DFT results

1. 2D heterostructure PtTe2/ZrNI: HSE06 with r2SCAN's spin-orbit shift theoretical lower sheet's gap 1.168 eV, theoretical upper sheet's gap 0.646 eV
2. 2D heterostructure SnSe2/PbI2: HSE06 with r2SCAN's spin-orbit shift theoretical lower sheet's gap 2.54 eV, theoretical upper sheet's gap 1.45 eV
3. 2D heterostructure W0.25Mo0.75Te2/PtTe2: HSE06 with r2SCAN's spin-orbit shift theoretical lower sheet's gap 0.646 eV, theoretical upper sheet's gap 1.328 eV
4. 2D heterostructure Mg(OH)2/SnSb2Te4: HSE06 with r2SCAN's spin-orbit shift theoretical lower sheet's gap 0.585 eV, theoretical upper sheet's gap 4.69 eV
5. 2D heterostructure PtSSe/W0.75Mo0.25Se2: HSE06 with r2SCAN's spin-orbit shift theoretical lower sheet's gap 1.741 eV, theoretical upper sheet's gap 2.111 eV
6. 2D heterostructure phosphorene/MoTe2: HSE06 with r2SCAN's spin-orbit shift theoretical lower sheet's gap 1.37 eV, theoretical upper sheet's gap 1.55 eV
7. 2D heterostructure W0.5Mo0.5Te2/WSe2: HSE06 with r2SCAN's spin-orbit shift theoretical lower sheet's gap 1.72 eV, theoretical upper sheet's gap 1.29 eV
8. 2D heterostructure CH/TiNBr: HSE06 with r2SCAN's spin-orbit shift (remark: unreliable, as it has next to no gap) theoretical lower sheet's gap 1.60 eV, theoretical upper sheet's gap 4.32 eV
9. 2D heterostructure SnS/MoTe2: HSE06 with r2SCAN's spin-orbit shift theoretical lower sheet's gap 1.367 eV, theoretical upper sheet's gap 2.126 eV
10. Mo0.25W0.75Se2 on HfS2: HSE06 with r2SCAN's spin-orbit shift theoretical lower sheet's gap 2.01 eV, theoretical upper sheet's gap 1.74 eV
11. 2D heterostructure WTeSe/ZrS2: HSE06 with r2SCAN's spin-orbit shift theoretical lower sheet's gap 1.98 eV, theoretical upper sheet's gap 1.49 eV
12. 2D heterostructure Cu2WS4/WS2: HSE06 with r2SCAN's spin-orbit shift theoretical lower sheet's gap 2.04 eV, theoretical upper sheet's gap 2.48 eV
13. 2D heterostructure PtTeS/ZrS2: HSE06 with r2SCAN's spin-orbit shift theoretical lower sheet's gap 1.98 eV, theoretical upper sheet's gap 1.23 eV
14. 2D heterostructure PtS2/ZrS3: HSE06 with r2SCAN's spin-orbit shift theoretical lower sheet's gap 2.01 eV, theoretical upper sheet's gap 2.62 eV
15. 2D heterostructure ZrS2/WS2: HSE06 with r2SCAN's spin-orbit shift theoretical lower sheet's gap 2.04 eV, theoretical upper sheet's gap 1.98 eV
16. Sb2Te3 on BiOBr: HSE06 with r2SCAN's spin-orbit shift theoretical lower sheet's gap 3.08 eV, theoretical upper sheet's gap 0.718 eV
17. 2D heterostructure TiNBr/PtSe2: HSE06 with r2SCAN's spin-orbit shift theoretical lower sheet's gap 1.74 eV, theoretical upper sheet's gap 1.60 eV
18. Mo0.5W0.5Te2 on HfSe2: HSE06 with r2SCAN's spin-orbit shift theoretical lower sheet's gap 1.13 eV, theoretical upper sheet's gap 1.29 eV
19. 2D heterostructure HfSSe/MoSeTe: HSE06 with r2SCAN's spin-orbit shift (remark: unreliable, as it has next to no gap) theoretical lower sheet's gap 1.592 eV, theoretical upper sheet's gap 1.411 eV
20. 2D heterostructure W0.75Mo0.25S2/PtTeS: HSE06 with r2SCAN's spin-orbit shift theoretical lower sheet's gap 1.23 eV, theoretical upper sheet's gap 2.05 eV